Computed values

Q: What does hybrid DFT (HSE06) give for S_{N} (next to 1 Al and 3 Ga) in Al2 Ga5 In1 N8 [P-4m2, No. 115] (1 out of 16) (remark: doubtful: the cell isn't fully relaxed)?
A: The calculated widest DOS gap near the Fermi level EF is 2.615 eV and the calculated HOMO-LUMO energy gap ΔEHL is 0.000 eV.

Q: What does r²SCAN+SOC give for Sr2Ag2ZrS5 [C2/m] (remark: The undoped crystal's own electrons and holes change the coefficient by 10 μV/K or more up to 10¹⁸ per cm³ at 600 K and up to 10¹⁹ at 900 K, and the second set's often at heavier doping and lower temperature too. Those values, of which some even have their sign reversed, hang on the gap, and on giving electrons and holes the same relaxation time. r2SCAN usually makes a gap too narrow. HSE06 gives these bands a gap of 1.16 eV)?
A: The S (undoped, highest-σ direction, 300 K) is -234 uV/K, the S (undoped, highest-σ direction, 600 K) is -212 uV/K, the S (undoped, highest-σ direction, 900 K) is -217 uV/K, the thermoelectric power of the undoped crystal along its second-best conducting axis at room temperature is 306 uV/K, the thermoelectric power of the undoped crystal along its second-best conducting axis at 600 K is 246 uV/K and the thermoelectric power of the undoped crystal along its second-best conducting axis at 900 K is 182 uV/K.

Q: What does PET-MAD-S 1.6 (machine-learned potential) give for ThSi2-type YSi2 [I41/amd]?
A: The formation enthalpy is -0.6 eV/atom.

Q: What does r²SCAN+SOC give for Cd1 Cu2 S1 Se3 Sn1 [Cm, No. 8] (remark: The undoped crystal's own electrons and holes change the coefficient by 10 μV/K or more up to 10¹⁹ per cm³ at 300 K, up to 10²⁰ at 600 K and up to 10²⁰ at 900 K, and the second set's often at heavier doping and lower temperature too. Those values, of which some even have their sign reversed, hang on the gap, and on giving electrons and holes the same relaxation time. r2SCAN usually makes a gap too narrow. HSE06 gives these bands a gap of 0.71 eV)?
A: The intrinsic conductivity normalised by the scattering time τ along the axis of highest σ at room temperature is 0.36 ×10¹⁸ per Ω m s, the intrinsic conductivity normalised by the scattering time τ along the axis of highest σ at 600 K is 1.4 ×10¹⁸ per Ω m s, the intrinsic conductivity normalised by the scattering time τ along the axis of highest σ at 900 K is 3.0 ×10¹⁸ per Ω m s, the electrical conductivity divided by relaxation time (undoped, second-best conducting axis, 300 K) is 0.30 ×10¹⁸ per Ω m s, the electrical conductivity divided by relaxation time (undoped, second-best conducting axis, 600 K) is 1.2 ×10¹⁸ per Ω m s and the electrical conductivity divided by relaxation time (undoped, second-best conducting axis, 900 K) is 2.6 ×10¹⁸ per Ω m s.

Q: What does r²SCAN+rVV10 give for arsenic pentasulfide [C2/c, No. 15]?
A: The vibrational contribution to the free energy at 50 K is 38 meV atom⁻¹, the vibrational contribution to the free energy at 100 K is 33 meV atom⁻¹, the vibrational contribution to the free energy at 200 K is 13 meV atom⁻¹, the vibrational contribution to the free energy at 298 K is -16 meV atom⁻¹, the vibrational contribution to the free energy at 600 K is -148 meV atom⁻¹ and the vibrational contribution to the free energy at 1000 K is -381 meV atom⁻¹.

Task: estimate the DFT (r2SCAN) result for I4 K1 Li2 Na1 [I-42m, No. 121].
Answer: lowest zone-center optical phonon frequency (negative if imaginary) 33.93 1/cm, average electronic part of the relative permittivity 2.638, orientationally averaged refractive index in the long-wavelength limit 1.624 and optical anisotropy Δn (ne − no) -0.013

Task: estimate the DFT (r2SCAN) result for Au1 Ni2 Zn1 [Cmmm, No. 65].
Answer: lowest zone-center optical phonon frequency (negative if imaginary) 58.70 1/cm

Q: What does DFT (r2SCAN) give for B1 In1 Ir2 Rh1 [P4/mmm, No. 123]?
A: The unscreened plasma energy of the conduction electrons is 3.68 eV, the minimum Drude plasma frequency over polarization directions is 3.57 eV, the lowest plasmon energy is 18.70 eV, the solar energy absorption of an opaque layer is 47 %, the visible light transmission (VLT) through a 10 nm film is 17 % and the energy width ΔE of the hyperbolic window is 0.00 eV.

Q: What does DFT (r2SCAN) give for PbMo6Se8 Chevrel phase?
A: The elastic stiffness C15 is -1.0 GPa.

Task: estimate the DFT (r2SCAN) result for Mo1 Se4 Tl2 [P-62m, No. 189].
Answer: magnetization M 0.0 μ_B/atom

Q: What does DFT (r2SCAN) give for In2 Mg3 Sn2 [C2/m, No. 12]?
A: The In-site Vzz is -4.50 ×10²¹ V/m², the η of the EFG at In is 0.13, the absolute value of eQV_zz/h at the indium nucleus is 84.0 MHz, the highest NQR transition frequency for In is 14.0 MHz, the Sn-site Vzz is 7.19 ×10²¹ V/m² and the η of the EFG at Sn is 0.01.

Q: What does DFT (r2SCAN) give for Ag2 Sr1 Y2 [P4/mbm, No. 127]?
A: The Ag-site Vzz is -7.99 ×10²¹ V/m² and the η of the EFG at Ag is 0.42.